{"compound": "Fe₄MoTi₅", "space_group": "No. 123", "method": "r2SCAN", "bulk modulus [GPa]": 199}
{"compound": "PtAlO4", "space_group": "I41md", "method": "r2SCAN", "mean phonon frequency [cm-1]": 449, "Debye temperature of the mean phonon frequency [K]": 862, "widest phonon gap [cm-1]": 70, "zero point energy [meV/atom]": 83.6, "isochoric specific heat at 298 K [J/(g K)]": 0.354}
{"compound": "PbAg₂Br₄", "space_group": "No. 12", "system": "(010) biaxial strain, ε = +0.75%", "method": "HSE06", "lowest optical phonon at the zone centre (negative if imaginary) [cm⁻¹]": 22.27}
{"compound": "GaCr", "space_group": "No. 227", "system": "with the lattice vectors of CrAl", "method": "HISS", "net magnetic moment [μB per atom]": 0.00}
{"compound": "RhPtAgO₄", "space_group": "No. 10", "system": "temperature: 300", "method": "Boltzmann equation in the hybrid HSE06", "mean lattice thermal conductivity at 300 K by the Boltzmann equation in HSE06 [W/(m K)]": 56.64, "lattice thermal conductivity in HSE06 at 300 K in the worst direction [W/(m K)]": 20.63, "ratio of the lattice thermal conductivity in HSE06 at 300 K in the best direction to that in the worst": 4.2, "mean width of the phonons, as a share of their frequency, in HSE06 at 300 K [%]": 1.1, "share of the lattice thermal conductivity that is tunnelling between modes at 300 K by the Boltzmann equation in HSE06 [%]": 0.00}
{"compound": "Ir₃TiNa₃S₈", "space_group": "No. 166", "method": "r2SCAN", "mean Bader charge (Na) [e]": 0.86, "mean Bader charge (Ti) [e]": 1.90, "mean Bader charge (Ir) [e]": 0.62, "mean Bader charge (S) [e]": -0.79}
{"compound": "KNiC₂O₆", "space_group": "No. 148", "method": "r2SCAN+U", "absorption of a small sphere in water (400 to 700 nm) [μm²/μm³]": 6.1, "absorption of a small sphere in water (700 to 1350 nm) [μm²/μm³]": 6.4}
{"compound": "Ga₈Cu₂Na", "space_group": "No. 139", "system": "(102) surface plane", "method": "r2SCAN", "work function [eV]": 4.06}
{"compound": "Fe₃VP₄O₁₆", "space_group": "No. 6", "method": "r2SCAN+U", "elastic constant (C46) [GPa]": 2.0}
{"compound": "GaInZnSe₂S₂", "space_group": "No. 5", "system": "for T = 600 K", "method": "r2SCAN", "median free path (heat carriers) [nm]": 56, "median speed (heat carriers) [km/s]": 2.2, "median lifetime (heat carriers) [ps]": 21}
{"compound": "rhombohedral FeBiO₃", "system": "Cl_O center, 1 out of 18", "method": "PBEsol", "remark": "doubtful", "net spin moment of the cell [μB]": 0.349, "largest spin moment on one atom [μB]": 3.515}
{"compound": "Ga₂CaP₂", "space_group": "No. 166", "method": "r2SCAN", "volume [Å³ per atom]": 21.0}
{"compound": "MgBi₂O₅", "space_group": "No. 61", "system": "V_O center, crystallographic site 8c, frac. coords. [0.03, 0.68, 0.69]", "method": "r2SCAN with HSE06 band edges", "remark": "further charges may be stable", "zero phonon line (hole capture at charge +1) [eV]": 0.93, "relaxation energy (hole capture at charge +1) [eV]": 0.66, "mean phonon energy (hole capture at charge +1) [meV]": 30, "lower bound on the Huang Rhys factor (hole capture at charge +1)": 21.9, "classical barrier to nonradiative capture (hole capture at charge +1) [eV]": 0.03}
{"compound": "Be2GeSiN4", "space_group": "I-4", "system": "electrons", "method": "r2SCAN with spin–orbit coupling", "highest power factor over relaxation time (with a coefficient of at least 100 microvolt per K, 300 K) [×10¹⁰ W/(m K² s)]": 6.5}
{"compound": "Fe2Rh", "space_group": "I4/mmm", "method": "r2SCAN", "bulk modulus [GPa]": 201}
{"compound": "InCuMg₂", "space_group": "No. 65", "method": "LDA", "density of states within about 0.2 eV of the Fermi level [states/eV per atom]": 0.292, "mean Fermi velocity [10⁵ m/s]": 10.09}
{"compound": "HfGeO4", "space_group": "I41/amd", "method": "r2SCAN", "vibrational free energy (50 K) [meV/atom]": 74, "vibrational free energy (100 K) [meV/atom]": 73, "vibrational free energy (200 K) [meV/atom]": 65, "vibrational free energy (298 K) [meV/atom]": 50, "vibrational free energy (600 K) [meV/atom]": -32, "vibrational free energy (1000 K) [meV/atom]": -194}
{"compound": "Al₃PtSc₃Ge₂", "space_group": "No. 189", "method": "r2SCAN", "volume [Å³ per atom]": 17.5}
{"compound": "ceria (CeO₂)", "space_group": "No. 225", "system": "Crᵢ center", "method": "r2SCAN with HSE06 band edges", "remark": "further charges may be stable", "emission width at 300 K (electron capture at charge +4) [eV]": 0.48}
{"compound": "MnSrSb₂", "space_group": "No. 129", "system": "(001) surface plane, terminated by 2 Sb over Sr", "method": "r2SCAN+rVV10", "work function [eV]": 5.25}
{"compound": "ordered PbS₀.₅Te₀.₅", "space_group": "No. 12", "method": "PET-OMat-S (machine-learned potential)", "volume [Å³ per atom]": 31.0}
{"compound": "AuZrMg", "space_group": "No. 189", "method": "r2SCAN", "net magnetic moment [μB per atom]": 0.00}
{"compound": "ZnAg₂P₂O₇", "space_group": "No. 136", "method": "r2SCAN shifted to the HSE06 gap", "refractive index at long wavelengths": 1.71, "electronic permittivity": 2.92, "refractive index at 589 nm": 1.73, "birefringence at long wavelengths": 0.013, "birefringence at 589 nm": 0.013, "Abbe number": 58}
{"compound": "Ba₄PAt₃", "space_group": "No. 65", "method": "r2SCAN+rVV10", "states at the Fermi level [per eV per atom]": 0.49}